Calculated properties

## K<sub>2</sub>VBr<sub>6</sub> [#225], (111) facet, 11.7 Å thick layer
PBEsol results
total magnetic moment per atom: 0.11 μ_B/atom

## V<sub>2</sub>MnCo<sub>3</sub>Ga<sub>2</sub> [#224]
r2SCAN results
total magnetic moment per atom: 0.25 μ_B/atom

## MnSn7Nb8O28 [C2]
r2SCANh results
remark: the magnetic order is undecided
total magnetic moment per atom: 0.11 μ_B/atom

## GdYN<sub>2</sub> [#166]
r2SCAN results
remark: the magnetic order is undecided
total magnetic moment per atom: 1.75 μ_B/atom